We ran DFT-PBEsol on orthorhombic strontium fluoride (SrF₂) (space group Pnma) and found that its unit cell volume is 174.5 Å³ and its number of atoms in the cell is 12.
We ran DFT (LDA) on orthorhombic TaNbW₂O₈ (space group Cmmm) and found that its unit cell volume is 268.9 Å³ and its number of formula units Z is 2.
We ran DFT-PBEsol on tetragonal In₂AlSb₃ (space group I-4m2) and found that its unit cell volume is 393.0 Å³, its number of atoms in the cell is 12 and its volume per atom is 32.75 Å³.
When orthorhombic ZrNbSi₂ (space group Pmc2₁) is calculated with MACE-MPA-0 (machine-learned potential), the unit cell volume is 132.1 Å³, the number of atoms in the cell is 8 and the volume per atom is 16.51 Å³.